Rb2Te2 (Pbam, #55) was studied in r2SCAN+rVV10, where its net moment per formula unit equals 0.00 μB.

B4Ce (P4/mbm, #127) was studied in PBE0, where its net moment per formula unit equals 0.00 μB.

Within HSE06, Co3CuAl3 (R3m) (remark: another spin order may be lower) is found to have a net moment per formula unit of 5.06 μB.

Within PBE, Heusler AuCuZn2 is found to have a net moment per formula unit of 0.00 μB.

KC3ON4H (Fdd2, #43) was studied in r2SCAN, where its net moment per formula unit equals 0.00 μB.

CaMgAu (I4/mmm) was studied in PBEsol, where its net moment per formula unit equals 0.00 μB.

Within r2SCAN, AgIn5S8 (F-43m, #216) is found to have a net moment per formula unit of 0.00 μB.

MgZrO3 (R3c) was studied in r2SCAN0, where its net moment per formula unit equals 0.00 μB.

Within r2SCAN+rVV10, NaSbSr (P-62m, #189) is found to have a net moment per formula unit of 0.00 μB.

Cu2KNbS4 (Ama2, #40) was studied in r2SCAN+rVV10, where its net moment per formula unit equals 0.00 μB.

C26H12Br4FeO2S12 (C2/c) was studied in r2SCAN+D3(BJ) (remark: another spin order may be lower), where its net moment per formula unit equals 4.98 μB.

CaCl6CsMn (C2, #5) was studied in N12, where its net moment per formula unit equals 4.00 μB.

Within r2SCAN, BePd3Sc (Pm-3m, #221) is found to have a net moment per formula unit of 0.00 μB.

Within r2SCAN+SOC, BaCrS2 (P4/nmm, #129) (remark: other calculations of this phase find no net moment) is found to have a net moment per formula unit of 4.00 μB.

Within r2SCAN, Bi2Se5Sr2 (P-3m1, #164) is found to have a net moment per formula unit of 0.00 μB.

BiTh2SbN2 (Pccm) was studied in r2SCAN, where its net moment per formula unit equals 0.00 μB.